Computed values

Formula	Symmetry	Method	Total magnetic moment [μB per formula unit]
Ga2Ba6TeO12	C2/m	r2SCAN+rVV10	0.00
SnIn2HgP4	I-42m	hybrid DFT (HSE06)	0.00